DFT results

O3-RhNaO₂ in R-3m, no. 166
functional: DFT (PBEsol)
lowest zone-centre optic mode frequency (negative when imaginary): 175.1 cm-1
mean linear expansion coefficient α at 300 K: 11.12 ppm/K
mean Gruneisen parameter ⟨γ⟩ (300 K): 1.374
Cp at 300 K: 78.88 J/(mol K)
absolute entropy at 298.15 K: 70.96 J/(mol K)

GaAlBP3 in P3m1
functional: DFT (PBEsol)
lowest zone-centre optic mode frequency (negative when imaginary): 80.29 cm-1
mean linear expansion coefficient α at 300 K: 4.157 ppm/K
linear thermal expansivity normal to the c-axis at 300 K: 5.309 ppm/K
linear thermal expansion coefficient parallel to the c axis at 300 K: 1.851 ppm/K
mean Gruneisen parameter ⟨γ⟩ (300 K): 0.640
Cp at 300 K: 119.70 J/(mol K)

rhombohedral LaNaO₂ in R-3m, no. 166
functional: DFT (PBEsol)
lowest zone-centre optic mode frequency (negative when imaginary): 102.5 cm-1
mean linear expansion coefficient α at 300 K: 19.24 ppm/K
linear thermal expansivity normal to the c-axis at 300 K: 10.79 ppm/K
linear thermal expansion coefficient parallel to the c axis at 300 K: 36.14 ppm/K
mean Gruneisen parameter ⟨γ⟩ (300 K): 1.534
Cp at 300 K: 91.28 J/(mol K)

RbYS2 in R-3m
functional: DFT (PBEsol)
lowest zone-centre optic mode frequency (negative when imaginary): 78.05 cm-1
mean linear expansion coefficient α at 300 K: 14.35 ppm/K
linear thermal expansivity normal to the c-axis at 300 K: 11.88 ppm/K
linear thermal expansion coefficient parallel to the c axis at 300 K: 19.29 ppm/K
mean Gruneisen parameter ⟨γ⟩ (300 K): 1.359
Cp at 300 K: 95.56 J/(mol K)

tetragonal Ag₂Lu in I4/mmm, no. 139
functional: PET-OMAD-S (machine-learned potential)
lowest zone-centre optic mode frequency (negative when imaginary): 117.2 cm-1
mean linear expansion coefficient α at 300 K: 14.79 ppm/K
linear thermal expansivity normal to the c-axis at 300 K: 11.79 ppm/K
linear thermal expansion coefficient parallel to the c axis at 300 K: 20.78 ppm/K
mean Gruneisen parameter ⟨γ⟩ (300 K): 1.920
Cp at 300 K: 75.21 J/(mol K)

tetragonal YSc₂N₃ in I4/mmm, no. 139
functional: DFT (PBEsol)
lowest zone-centre optic mode frequency (negative when imaginary): 65.14 cm-1
mean linear expansion coefficient α at 300 K: 9.531 ppm/K
mean Gruneisen parameter ⟨γ⟩ (300 K): 2.038
Cp at 300 K: 121.56 J/(mol K)
absolute entropy at 298.15 K: 111.66 J/(mol K)

Li2AuGa in F-43m
functional: PET-OMAD-S (machine-learned potential)
lowest zone-centre optic mode frequency (negative when imaginary): 133.7 cm-1
mean linear expansion coefficient α at 300 K: 21.74 ppm/K
mean Gruneisen parameter ⟨γ⟩ (300 K): 1.721
Cp at 300 K: 91.88 J/(mol K)
absolute entropy at 298.15 K: 123.24 J/(mol K)

alpha-AlLiO₂ in R-3m, no. 166
functional: PET-OMAD-S (machine-learned potential)
lowest zone-centre optic mode frequency (negative when imaginary): 242.5 cm-1
mean linear expansion coefficient α at 300 K: 12.56 ppm/K
linear thermal expansivity normal to the c-axis at 300 K: 12.58 ppm/K
linear thermal expansion coefficient parallel to the c axis at 300 K: 12.54 ppm/K
mean Gruneisen parameter ⟨γ⟩ (300 K): 1.400
Cp at 300 K: 70.60 J/(mol K)
observed: heat capacity = 67.83 J/(mol K) (α, 298.15 K); AlLiO2 (phase not stated): linear thermal expansion coefficient = 12.4 10⁻⁶/K (298 to 1273 K); AlLiO2 (γ, P41212): linear thermal expansion coefficient = 15 10⁻⁶/K (single crystal, along c)

γ-TiAl in P4/mmm
functional: DFT (PBEsol)
lowest zone-centre optic mode frequency (negative when imaginary): 271.5 cm-1
mean linear expansion coefficient α at 300 K: 9.204 ppm/K
mean Gruneisen parameter ⟨γ⟩ (300 K): 1.389
Cp at 300 K: 46.10 J/(mol K)
absolute entropy at 298.15 K: 48.24 J/(mol K)
observed: TiAl (δ): standard entropy = 52.3 J/(mol K) (298 K); TiAl (L1_0, P4/mmm): linear thermal expansion coefficient = 11 10⁻⁶/K

tetragonal TiSiC₂ in P-4m2, no. 115
functional: DFT (PBEsol)
lowest zone-centre optic mode frequency (negative when imaginary): 136.1 cm-1
mean linear expansion coefficient α at 300 K: 1.660 ppm/K
mean Gruneisen parameter ⟨γ⟩ (300 K): 0.414
Cp at 300 K: 64.44 J/(mol K)
absolute entropy at 298.15 K: 51.44 J/(mol K)

hexagonal Os₂Zr in P6₃/mmc, no. 194
functional: DFT (PBEsol)
lowest zone-centre optic mode frequency (negative when imaginary): 60.25 cm-1
mean linear expansion coefficient α at 300 K: 6.279 ppm/K
mean Gruneisen parameter ⟨γ⟩ (300 K): 2.201
Cp at 300 K: 74.61 J/(mol K)
absolute entropy at 298.15 K: 113.16 J/(mol K)

cubic Laves phase Ir₂Sr
functional: DFT (PBEsol)
lowest zone-centre optic mode frequency (negative when imaginary): 32.70 cm-1
mean linear expansion coefficient α at 300 K: 12.91 ppm/K
mean Gruneisen parameter ⟨γ⟩ (300 K): 2.898
Cp at 300 K: 77.37 J/(mol K)
absolute entropy at 298.15 K: 130.98 J/(mol K)

Cr3Si-type PtTi₃
functional: DFT (PBEsol)
lowest zone-centre optic mode frequency (negative when imaginary): 117.9 cm-1
mean linear expansion coefficient α at 300 K: 9.058 ppm/K
mean Gruneisen parameter ⟨γ⟩ (300 K): 1.806
Cp at 300 K: 97.80 J/(mol K)
absolute entropy at 298.15 K: 127.08 J/(mol K)

wurtzite MgTe
functional: DFT (PBEsol)
lowest zone-centre optic mode frequency (negative when imaginary): 36.45 cm-1
mean linear expansion coefficient α at 300 K: 3.059 ppm/K
linear thermal expansivity normal to the c-axis at 300 K: 4.389 ppm/K
mean Gruneisen parameter ⟨γ⟩ (300 K): 0.285
Cp at 300 K: 47.02 J/(mol K)
absolute entropy at 298.15 K: 78.28 J/(mol K)
observed: standard entropy = 74.5 J/(mol K) (hexagonal, 298 K)

tetragonal Co₂IrTa in P4/mmm, no. 123
functional: DFT (PBEsol)
lowest zone-centre optic mode frequency (negative when imaginary): 127.4 cm-1
mean linear expansion coefficient α at 300 K: 7.045 ppm/K
mean Gruneisen parameter ⟨γ⟩ (300 K): 2.013
Cp at 300 K: 96.84 J/(mol K)
absolute entropy at 298.15 K: 123.36 J/(mol K)

trigonal ordered GaAs₀.₇₅Sb₀.₂₅ in P3m1, no. 156
functional: DFT (PBEsol)
lowest zone-centre optic mode frequency (negative when imaginary): 39.58 cm-1
mean linear expansion coefficient α at 300 K: 6.014 ppm/K
linear thermal expansivity normal to the c-axis at 300 K: 5.990 ppm/K
linear thermal expansion coefficient parallel to the c axis at 300 K: 6.063 ppm/K
mean Gruneisen parameter ⟨γ⟩ (300 K): 0.704
Cp at 300 K: 47.04 J/(mol K)